Calculated properties

PBEsol predicts that Be1 Cd1 Se2 (Cm, #8) has a long-wavelength refractive index (mean over directions) of 2.648.
PBEsol gives Al3P2As (P63mc) a long-wavelength refractive index (mean over directions) of 2.958.